- orthorhombic AgYCaSe3 [Cmcm]: PET-MAD-S 1.6+D3(BJ) (machine-learned potential) cell volume (Z = 4) 577.1 Å³, volume per atom 24.04 Å³